{"compound": "HgSn2Se3", "space_group": "R3m", "method": "HSEsol", "total spin moment per formula unit [μB]": 0.00}
{"compound": "V3Al3B5", "space_group": "P63/mmc", "method": "DFT (PBE)", "total spin moment per formula unit [μB]": 0.00}